First-principles data

r2SCAN+U+rVV10 predicts that Cs2MnFeCl6 (P-3m1) has a cell volume per atom of 27 Å³/atom.
r2SCAN+rVV10 predicts that KPt2Se3 (R-3m) has a cell volume per atom of 25 Å³/atom.
GFN1-xTB (tight binding) gives zinc-blende Sn0.5Ge0.5 a cell volume per atom of 28 Å³/atom.
r²SCAN predicts that CaGeF6 (Pna21) has a cell volume per atom of 13 Å³/atom.
r²SCAN predicts that Li2La3O6 (Fmmm) has a cell volume per atom of 13 Å³/atom.
r2SCAN+rVV10 gives Nb2In5 (P4/mbm) (no spin) a cell volume per atom of 21 Å³/atom.
r2SCAN+rVV10 gives Pd2Hg (I4/mmm) a cell volume per atom of 16 Å³/atom.
DFT-LDA gives half-Heusler TiNiGe (F-43m) (at 12 GPa) a cell volume per atom of 13 Å³/atom.